Simulation summary

compound; symmetry; case; theory; remark; result
EuAl; Pmmn; -; r²SCAN; -; "elastic constant C44 17.0 GPa; elastic constant C55 27.3 GPa; elastic constant C66 24.8 GPa"
BaSrZr3O8; Cm; -; PBEsol; doubtful; directionally averaged hole effective mass (harmonic mean) 3.188 m_0
Ba2PdAu3In4; P-4m2; -; r²SCAN; -; "C_abs/V of a small sphere in water (400–700 nm) 28 μm²/μm³; C_abs/V of a small sphere in water (700–1350 nm) 4.7 μm²/μm³"
K2PuBr2Cl4; C2/m; -; r2SCAN+U; -; "first-neighbor distance r(Pu–Cl) 2.60 Å; first-neighbor distance r(Pu–Br) 2.77 Å; first-neighbor distance r(K–Cl) 3.22 Å"
Ca3CrN3; Cmcm; (001) surface, ending in Ca3CrN3 over Ca3CrN3, from the bulk band edges; HSE06; -; surface electron affinity (EA) 2.29 eV
Rh8Cu (100); I4/mmm; 8.0 Å thick; r2SCAN+D3(BJ); -; surface energy per unit area 3.01 J/m2
YAgAu; P4/nmm; -; r²SCAN; -; "unscreened plasma frequency 4.30 eV; Fermi velocity vF (rms) 6.69 ×10⁵ m/s; figure of merit ρ0λ 18.8 ×10⁻¹⁶ Ω m²; lowest Drude plasma frequency 3.83 eV; maximum plasma frequency 4.51 eV; product of resistivity and electron mean free path along the most favourable axis 16.9 ×10⁻¹⁶ Ω m²"
diamond cubic Si; -; defect pair of the O interstitial and substitutional Te (O_{i}–Te_{Si}); HSE06; -; "M_tot (q = +2) 0 μB; M_tot (q = +1) 1 μB; M_tot (q = 0) 0 μB"